Simulation summary

PBE predicts that Y3Fe8Ga3Sn [#186] (remark: another spin order may be lower) has a magnetic moment of 13.11 μB per formula unit.

r²SCAN gives Co3Rh3Ga2B [#189] a magnetic moment of 5.45 μB per formula unit.

PBE gives CoMn3Te4 [C2/m] (remark: another spin order may be lower) a magnetic moment of 2.80 μB per formula unit.

r²SCAN predicts that Fe2Co5Ni4Pd [#12] (remark: another spin order may be lower) has a magnetic moment of 18.26 μB per formula unit.

r2SCAN+rVV10 gives Rb2GeSe3 [#12] a magnetic moment of 0.00 μB per formula unit.

PBEsol predicts that BaInFeF6 [#156] (remark: another spin order may be lower) has a magnetic moment of 5.00 μB per formula unit.

r2SCAN+rVV10 predicts that Mg3SiPN5 [P212121] has a magnetic moment of 0.00 μB per formula unit.

r²SCAN gives VRu4Si3 [P4/mmm] a magnetic moment of 0.00 μB per formula unit.

r²SCAN predicts that AlGeP [#156] has a magnetic moment of 0.00 μB per formula unit.

r²SCAN predicts that RaSrSn [#62] has a magnetic moment of 0.00 μB per formula unit.

r2SCAN+rVV10 gives OsGaCl6 [#166] (remark: not the ground state) a magnetic moment of 0.00 μB per formula unit.

PBEsol gives ZnNi2O4 [#88] a magnetic moment of 1.99 μB per formula unit.

r²SCAN gives Cs7Pd12S16 [Pmm2] (remark: the magnetic order is undecided) a magnetic moment of 0.95 μB per formula unit.

r2SCAN+rVV10 predicts that TlAgI2 [I4/mcm] has a magnetic moment of 0.00 μB per formula unit.

PBEsol predicts that MnGe3SSe3 [#8] (remark: not the ground state) has a magnetic moment of 5.00 μB per formula unit.

r²SCAN gives Mg3WO6 [#205] a magnetic moment of 0.00 μB per formula unit.

HSE06+D3 gives BaAl2Te4 [#125] a magnetic moment of 0.00 μB per formula unit.

HSE06 predicts that Cs2IrCl2Br4 [#139] has a magnetic moment of 1.00 μB per formula unit.

r2SCAN+D4 gives YSeCl [#59] a magnetic moment of 0.00 μB per formula unit.

HSE06 predicts that FeNbS4 [P-6m2] (remark: another spin order may be lower) has a magnetic moment of 2.89 μB per formula unit.

r²SCAN predicts that Cs2Pu3O8(SeO3)2 [#2] has a magnetic moment of 6.00 μB per formula unit.

B1WC predicts that SrFeBi2O6 [#146] has a magnetic moment of 4.0 μB per formula unit.

LDA gives Ru5Al2 [R-3m] (remark: another spin order may be lower) a magnetic moment of 1.18 μB per formula unit.

r²SCAN gives BaCuGaP2 [#14] a magnetic moment of 0.00 μB per formula unit.